Calculated properties

r2SCAN+D4 predicts that Si(CN)Cl<sub>3</sub> in R3m, rhombohedral has a cell volume (hexagonal axes) of 482.4 Å³, a number of formula units Z of 3 and a volume per atom of 26.80 Å³.

PET-OMAD-S (machine-learned potential) gives ScAgSe<sub>2</sub> in P-42<sub>1</sub>m, tetragonal a volume of the unit cell of 166.9 Å³ and a number of atoms in the cell of 8.

DFT (PBE) gives ordered W<sub>0.75</sub>Mo<sub>0.25</sub>B<sub>2</sub> in P3m1, trigonal a conventional cell volume of 110.6 Å³ and a number of atoms in the cell of 12.

PET-MAD-S 1.6 (machine-learned potential) gives Pd2GeBi in Cm a unit-cell volume (Z = 4) of 311.6 Å³ and a volume per atom of 19.48 Å³.

SevenNet-l3i5 (machine-learned potential) gives Sc2Mg in Cmcm a unit cell volume (Z = 4) of 286.6 Å³.

PET-OMat-S (machine-learned potential) gives CuWO<sub>3</sub> in Pm-3m, cubic a cell volume of 61.48 Å³ and a number of atoms in the cell of 5.

PET-MAD-S 1.6 (machine-learned potential) gives BN in F-43m, cubic a cell volume (Z = 4) of 46.84 Å³.

DFT (PBEsol) predicts that MgHf4InC2 in P-6m2 has a unit cell volume of 140.4 Å³, a number of atoms in the cell of 8 and a volume per atom of 17.55 Å³.